monoclinic Cd₅HgSe₃Te₃ (Cm); Stillinger-Weber (force field); unit-cell volume 738.8 Å³; number of atoms in the cell 24